Simulation summary

1. CdI2-type VCl2 [P-3m1]: r2SCAN+U+rVV10 V 3d orbital occupancy per atom 3.7, normalized first moment of the occupied V 3d projected density of states about the VBM -1.02 eV, Cl 3p orbital occupancy per atom 5.5, normalized first moment of the occupied Cl 3p projected density of states about the VBM -4.04 eV
2. potassium strontium rhodium hydride (KSrRhH6) [F-43m], neutral hydrogen vacancy (V_H), 36-atom cell: DFT-HSE06 calculated largest energy gap near the Fermi level 1.927 eV, calculated occupied-unoccupied gap 1.599 eV, total spin magnetic moment of the cell 1 μB, largest atomic spin magnetic moment 0.368 μB